Simulation summary

| Formula | Space group | System | Theory | Remark | Result |
|---|---|---|---|---|---|
| As2PdS3Sc6 | C2/m, no. 12 | - | DFT-r2SCAN | - | unscreened Drude plasma energy 2.64 eV; minimum principal-axis bare plasma energy ħω_p,min 1.97 eV; lowest plasmon energy 17.07 eV; solar absorptance α_s (opaque) 54 %; T_vis of a 10 nm film 46 %; hyperbolic bandwidth 0.00 eV |
| LaRh8Sr3 | R3m, no. 160 | - | DFT-r2SCAN | - | electric field gradient (EFG) V_zz at lanthanum nuclei 0.83 ×10²¹ V/m²; lanthanum electric field gradient (EFG) asymmetry parameter 0.00; absolute value of the nuclear quadrupole coupling constant of lanthanum 4.13 MHz; position of the highest-frequency peak in the lanthanum NQR spectrum 0.884 MHz |
| HgSnYb | P63mc, no. 186 | holes | r2SCAN + SOC | The undoped crystal's own electrons and holes change the coefficient by 10 μV/K or more up to 10²¹ per cm³ at 300 K, up to 10²¹ at 600 K and up to 10²¹ at 900 K, and the second set's often at heavier doping and lower temperature too. Those values, of which some even have their sign reversed, hang on the overlap, and on giving electrons and holes the same relaxation time. r2SCAN can close a real gap | 900 K Seebeck coefficient when doped to 1e+18 carriers per cubic centimeter -75 uV/K; 900 K Seebeck coefficient when doped to 1e+19 carriers per cubic centimeter -75 uV/K; 900 K Seebeck coefficient when doped to 1e+20 carriers per cubic centimeter -76 uV/K; 900 K Seebeck coefficient when doped to 1e+21 carriers per cubic centimeter -81 uV/K |
| CIn2PZr4 | P-3m1, no. 164 | - | DFT-r2SCAN | - | electric field gradient (EFG) V_zz at phosphorus nuclei 0.98 ×10²¹ V/m²; phosphorus electric field gradient (EFG) asymmetry parameter 0.00 |
| Ag2B2TeS2Se | C2 | +3.6% biaxial strain in the (001) plane | RS-DDH | - | calculated minimum direct band gap 2.201 eV |
| BF2KO | P21/c, no. 14 | fluorine monovacancy, 4e site (0.49, 0.65, 0.07) | DD-RSH-CAM | further charges may be stable | transition level ε(1+/0) measured from the VBM 8.88 eV; transition level ε(1+/0) measured down from the CBM 3.16 eV; transition level ε(0/1-) measured from the VBM 10.06 eV; transition level ε(0/1-) measured down from the CBM 1.99 eV |
| AlBaGaO4 | C2, no. 5 | - | DFT-r2SCAN | signs depend on the cell's orientation | piezoelectric stress constant (e14) -0.25 C/m²; piezoelectric stress constant (e16) -0.49 C/m²; piezoelectric stress constant (e21) -0.42 C/m²; piezoelectric stress constant (e22) -0.95 C/m²; piezoelectric stress constant (e23) -0.14 C/m²; piezoelectric stress constant (e25) -0.26 C/m² |
| Fe2Mn7S8 | R-3m, no. 166 | - | DFT-r2SCAN | - | calculated electronic band gap 0.5 eV |
| (210) rutile cobalt(IV) oxide surface | - | - | DFT-r2SCAN | - | surface energy σ 1.5 J/m² |
| Al4LaPd2Ru | R-3m, no. 166 | - | DFT-r2SCAN | - | Pd 4d orbital occupancy per atom 9.3; DOS-weighted average of E − E_F over occupied Pd 4d states -4.11 eV; Al 3p orbital occupancy per atom 2.1; DOS-weighted average of E − E_F over occupied Al 3p states -3.47 eV |
| GaMgPt2 | I4/mmm, no. 139 | - | DFT-r2SCAN | - | K_0 171 GPa |
| CaCuF4 | P21/c, no. 14 | - | DFT-r2SCAN | - | lowest ω_opt(Γ) (< 0 if imaginary) 39.05 cm⁻¹ |
| PtS2 | P63mc | - | DFT-r2SCAN | - | powder SHG coefficient 58.5 pm/V; maximum second-order NLO coefficient d for co-polarized fundamental and SH waves 73.1 pm/V; Miller's ratio 0.039 pm/V |
| BiCa2LiSe4 | P2/m, no. 10 | - | r2SCAN+rVV10 | - | ΔE_hull 49 meV atom⁻¹; atomisation energy per atom 3.96 eV atom⁻¹; density ρ 5.07 g/cm3; formation enthalpy with spin-orbit coupling -1.492 eV atom⁻¹ |
| wurtzite gallium mononitride | - | phosphorus-on-nitrogen substitution next to a gallium monovacancy | DFT-HSE06 | P_N–v_Ga(0) can rearrange into a lower defect; P_N–v_Ga can rearrange into a lower defect; shallow levels aren't counted | highest stable q 0 e |
| Y2Pd6Ge | P-3m1 | - | DFT-r2SCAN | - | V/N 18 A^3/atom |